Calculated properties

[r2SCAN] BaMgSi [Pnma], (001) facet, terminated by Ba over Si (remark: The ionisation energy lies outside the usual range, so it may be wrong): empty surface states below conduction bottom = 0.22 eV, tensile surface stress averaged over directions = 0.1 N/m
[r2SCAN] CaPdPt2O6 [Cmmm], (021) facet, terminated by 2 O over O: empty surface states below conduction bottom = 0.35 eV, tensile surface stress averaged over directions = 0.9 N/m
[r2SCAN+U] MgNiSnO4 [Imma], (101) facet, terminated by a half-occupied layer of Ni over Mg: empty surface states below conduction bottom = 0.71 eV, tensile surface stress averaged over directions = -1.3 N/m
[r2SCAN] Ga7AlO12 [P-1], (110) surface, ending in Ga3AlO8 over 4 Ga: empty surface states below conduction bottom = 0.11 eV, tensile surface stress averaged over directions = 2.8 N/m